First-principles data

Ag2ZnSiS4 (Pc), P on Si's site
functional: r2SCAN with HSE06 band edges
remark: further charges may be stable
FWHM at 300 K of the luminescence from hole capture by a centre of charge -1: 0.44 eV

In₂Al₃GaP₆ (Cm, monoclinic)
functional: r²SCAN
mean interatomic distance between gallium and its 4 nearest neighbouring atoms: 2.450 Å
mean interatomic distance between aluminum and its 4 nearest neighbouring atoms: 2.449 Å

Ta₄CN₃ (101) surface (Fmm2, orthorhombic)
functional: r²SCAN
surface energy γ: 3.11 J m⁻²

YN (P6₃/mmc, hexagonal)
functional: r²SCAN
Wulff-shape surface energy Σγ_hkl A_hkl/ΣA_hkl: 1.19 J m⁻²
percentage area of the main crystallographic form in the equilibrium habit: 41 %
flatness of the equilibrium crystal habit: 1.2
elongation of the Wulff shape: 1
sphericity (Wulff construction): 0.86
energy of formation of a 5 nm nanocrystal: -1.677 eV atom⁻¹

ZnAl₂O₄ spinel, hole carriers
functional: HSE06 + spin-orbit coupling
Seebeck coefficient α for a doping density of 1e+18/cm³ at 900 K: 844 uV/K
Seebeck coefficient α for a doping density of 1e+19/cm³ at 900 K: 646 uV/K
Seebeck coefficient α for a doping density of 1e+20/cm³ at 900 K: 448 uV/K
Seebeck coefficient α for a doping density of 1e+21/cm³ at 900 K: 251 uV/K

ScZrTiAl (P4/nmm, tetragonal)
functional: r²SCAN
real permittivity ε′ at 633 nm: -0.36
imaginary dielectric function ε2(633 nm): 27

Ti₆C₅H (C2/m, monoclinic)
functional: r²SCAN
cell volume per atom: 10.2 Å3/atom

a-In₂O₃–SnO₂–ZrO₂ (30.7 mol% In₂O₃, 39.2 mol% SnO₂, 30.1 mol% ZrO₂)
functional: r2SCAN+rVV10
remark: a learned potential made the glass
volumetric mass density: 6.53 g/cm³